Q: What does HSE06 hybrid DFT give for Cd₂Be₄Se₃Te₃ (P3m1) (+2.4% (0001) biaxial strain)?
A: The strain along the (0001) plane normal is -1.180 %.

Task: estimate the r²SCAN+rVV10 result for Sb₄S₃ (R3̄m) (+1% (0001) biaxial strain).
Answer: strain along the (0001) plane normal -1.779 %

Q: What does r2SCAN meta-GGA give for zinc telluride (P6₃mc) (+1% (0001) biaxial strain)?
A: The strain along the (0001) plane normal is -0.559 %.

Q: What does HSE06 hybrid DFT give for B5AlN4P2 (R3) (+1% biaxial strain in the (0001) plane)?
A: The strain along the (0001) plane normal is -0.558 %.

Q: What does r2SCAN meta-GGA give for La₂PdAs₂ (P6₃/mmc) (+1% (0001) biaxial strain)?
A: The strain along the (0001) plane normal is -0.863 %.